DFT results

[r2SCAN meta-GGA] Hf3Pt3GaSn2 in Imm2: total magnetization per formula unit = 0.00 Bohr magnetons
[r2SCAN meta-GGA] Hf2GeSi in Pmma: magnetic moment per formula unit = 0.00 μB
[DFT (PBE)] Cs2EuSiTe4 in I-42m: total spin moment per formula unit = 7.00 μB
[r2SCAN meta-GGA] Li3Cu3V2Se8 in R3m: magnetic moment per formula unit = 0.00 μB
[PBEsol+SOC] MnGe2SeTe2 in P3m1 (remark: not the ground state): magnetic moment = 5.00 μB/formula unit
[r2SCAN+rVV10] K2CoO3 in Cmcm: total magnetization per formula unit = 0.00 Bohr magnetons
[r2SCAN+rVV10] MgSbTe in Pm: net moment = 0.00 μB/formula unit
[r2SCAN meta-GGA] ThMo2O8 in P-3m1: total magnetization per formula unit = 0.00 Bohr magnetons
[r2SCAN+rVV10] Ba2ThTe4 in I-42d: magnetic moment per formula unit = 0.00 μB
[r2SCAN meta-GGA] MoMn4Ru in F-43m: total spin moment = 0.00 μB/formula unit
[r2SCAN meta-GGA] NdPtSi in I41md (remark: 4f moments left out): total spin moment = 0.00 μB/formula unit
[r2SCAN meta-GGA] BaSn2 in R-3m: magnetic moment = 0.00 μB/formula unit